Computed values

Crystal & Symmetry & Functional & Longest distance from Si to its first shell of neighbours [Å] \\
\hline
Si3Ge5O16 & P1 & r2SCAN & 1.635 \\
orthorhombic PtSi & - & r2SCAN & 2.862 \\